| crystal | space group | theory | remark | result |
|---|---|---|---|---|
| CuInSnO4 | Imma | DFT (PBEsol) | - | unit cell volume (28 atoms) 360.7 Å³; volume per atom 12.88 Å³ |
| ordered MgSi0.5Ge0.5O3 | P1 | rigid-ion Morse (force field) | doubtful: it relaxed to a cell whose proportions differ from the given one's by over 8% | unit cell volume (10 atoms) 104.8 Å³; volume per atom 10.48 Å³ |
| Zr2RuPtNi2Si4 | C222 | r2SCAN meta-GGA | - | cell volume V (20 atoms) 292.3 Å³ |
| CsCuCl2 | P4/nmm | rev-vdW-DF2 | - | cell volume 219.8 Å³; number of atoms in the cell 8; volume per atom 27.48 Å³ |